First-principles data

Sc3SeS2 (space group Immm) | r2SCAN+rVV10, harmonic | r2SCAN frequency of the lowest optical mode at Γ (negative values denote imaginary frequencies): 68 1/cm | r2SCAN frequency of the highest-lying Γ phonon before the LO-TO correction: 333 1/cm | r2SCAN frequency of the softest cell-doubling mode (imaginary shown as negative): -49 1/cm | frequency of the leading phonon instability in r²SCAN (negative, 0 if no mode is unstable): -49 1/cm | highest phonon frequency calculated with r2SCAN: 334 1/cm
ordered Mg0.25Cd0.75O (space group Pmmm), +3% isotropic strain within the (001) plane | PET-OMat-S (machine-learned potential) | energy difference ΔE with respect to the unstrained lattice: 14.13 meV/atom | mean biaxial stress (tension positive): 5.842 GPa
Fe2CoPd5 (space group Pbam) | DFT (r2SCAN) | average Bader volume per Fe atom: 10.7 Å^3 | average Bader volume per Co atom: 11.3 Å^3 | average Bader volume per Pd atom: 15.7 Å^3
BaTaSe3 (space group P63/mmc) | r2SCAN+rVV10 | ωp: 2.36 eV | rms electron group velocity at EF: 4.74 ×10⁵ m/s | ρλ: 47.4 ×10⁻¹⁶ Ω m² | minimum plasma frequency: 1.61 eV | ħω_p (max): 3.40 eV | ρλ product along the best axis: 27.5 ×10⁻¹⁶ Ω m²
C18H30Ni2O24Zn (space group C2) | r2SCAN+U+rVV10 | density of states effective mass for electrons: 15 mₑ | Nc at 300 K: 1.5e+21 cm^-3 | spacing of the two lowest conduction bands in the spin channel of the CBM: 0.00 eV | separation between the spin-up and spin-down conduction band minima: 0.00 eV | hole effective mass mp*: 36 mₑ | hole density-of-states effective mass: 11 mₑ
Sc3Al2Ge4 (space group C2/m) | DFT (r2SCAN) (remark: metallic, and in good metals electrons carry most of the heat) | Pugh ratio (K/G): 1.50 | longitudinal wave speed cL: 5.73 km s⁻¹ | transverse speed of sound: 3.41 km s⁻¹ | mean sound velocity vm: 3.77 km s⁻¹ | T_Debye: 422 K | theoretical minimum κL: 0.99 W/(m K)
CuAuAl2Te4 (space group I-4) | HSE06 with spin–orbit coupling | conductivity-to-relaxation-time ratio (undoped, a direction, 900 K): 0.00017 ×10¹⁸ per Ω m s | intrinsic c-axis conductivity per unit relaxation time (σc/τ) at T = 900 K: 0.00016 ×10¹⁸ per Ω m s
Ta2Nb3Ge (space group Cmmm) | DFT-LDA (remark: doubtful: it includes the strain energy of another functional's geometry) | ΔH_mix relative to Nb5Ge (Cmmm) and Ta5Ge (Cmmm): -3.989 meV/atom